Simulation summary

formula & space group & theory & result \\
\hline
tetragonal Pt$_{12}$ZnIn$_{3}$ & No. 123 & DFT (r2SCAN) & electric field gradient (EFG) V$_{zz}$ at zinc nuclei -0.15 ×10²¹ V/m²; Zn quadrupolar asymmetry parameter η$_{Q}$ 0.00; magnitude of the Zn quadrupole coupling constant 0.450 MHz; highest NQR transition frequency for Zn 0.135 MHz \\
orthorhombic BaAu$_{5}$Ga$_{2}$ & No. 71 & DFT (r2SCAN) & electric field gradient (EFG) V$_{zz}$ at barium nuclei -5.47 ×10²¹ V/m²; Ba quadrupolar asymmetry parameter η$_{Q}$ 0.87; magnitude of the Ba quadrupole coupling constant 31.2 MHz; highest NQR transition frequency for Ba 17.5 MHz; electric field gradient (EFG) V$_{zz}$ at gallium nuclei 8.91 ×10²¹ V/m²; Ga quadrupolar asymmetry parameter η$_{Q}$ 0.54 \\
tetragonal YRhIr$_{2}$B & No. 123 & DFT (r2SCAN) & electric field gradient (EFG) V$_{zz}$ at yttrium nuclei -2.06 ×10²¹ V/m²; Y quadrupolar asymmetry parameter η$_{Q}$ 0.00; Rh quadrupolar asymmetry parameter η$_{Q}$ 0.00; electric field gradient (EFG) V$_{zz}$ at boron nuclei 0.38 ×10²¹ V/m²; B quadrupolar asymmetry parameter η$_{Q}$ 0.00 \\
FrTcO4 & I41/amd & DFT (r2SCAN) & electric field gradient (EFG) V$_{zz}$ at oxygen nuclei 3.12 ×10²¹ V/m²; O quadrupolar asymmetry parameter η$_{Q}$ 0.01; magnitude of the O quadrupole coupling constant 1.93 MHz; highest NQR transition frequency for O 0.579 MHz \\
tetragonal YSnBi$_{2}$ & No. 123 & r2SCAN+rVV10 & electric field gradient (EFG) V$_{zz}$ at yttrium nuclei -2.81 ×10²¹ V/m²; Y quadrupolar asymmetry parameter η$_{Q}$ 0.00; electric field gradient (EFG) V$_{zz}$ at tin nuclei -40.0 ×10²¹ V/m²; Sn quadrupolar asymmetry parameter η$_{Q}$ 0.00; electric field gradient (EFG) V$_{zz}$ at bismuth nuclei 40.3 ×10²¹ V/m²; Bi quadrupolar asymmetry parameter η$_{Q}$ 0.00 \\
tetragonal BaTaRuAs$_{2}$ & No. 119 & DFT (r2SCAN) & electric field gradient (EFG) V$_{zz}$ at arsenic nuclei 9.29 ×10²¹ V/m²; As quadrupolar asymmetry parameter η$_{Q}$ 0.22; magnitude of the As quadrupole coupling constant 69.9 MHz; highest NQR transition frequency for As 35.2 MHz \\
trigonal Rb$_{2}$MgMnH$_{6}$ & No. 164 & DFT (r2SCAN) & electric field gradient (EFG) V$_{zz}$ at rubidium nuclei 4.59 ×10²¹ V/m²; Rb quadrupolar asymmetry parameter η$_{Q}$ 0.26; magnitude of the Rb quadrupole coupling constant 14.8 MHz; highest NQR transition frequency for Rb 7.49 MHz; electric field gradient (EFG) V$_{zz}$ at magnesium nuclei -4.31 ×10²¹ V/m²; Mg quadrupolar asymmetry parameter η$_{Q}$ 0.05 \\
monoclinic K$_{2}$NaScCl$_{6}$ & No. 14 & r2SCAN+rVV10 & electric field gradient (EFG) V$_{zz}$ at potassium nuclei -0.68 ×10²¹ V/m²; K quadrupolar asymmetry parameter η$_{Q}$ 0.31; magnitude of the K quadrupole coupling constant 0.993 MHz; highest NQR transition frequency for K 0.504 MHz; electric field gradient (EFG) V$_{zz}$ at sodium nuclei -0.134 ×10²¹ V/m²; Na quadrupolar asymmetry parameter η$_{Q}$ 0.88 \\
hexagonal MnRhGa & No. 194 & DFT (r2SCAN) & electric field gradient (EFG) V$_{zz}$ at gallium nuclei 6.79 ×10²¹ V/m²; Ga quadrupolar asymmetry parameter η$_{Q}$ 0.00; magnitude of the Ga quadrupole coupling constant 28.1 MHz; highest NQR transition frequency for Ga 14.0 MHz \\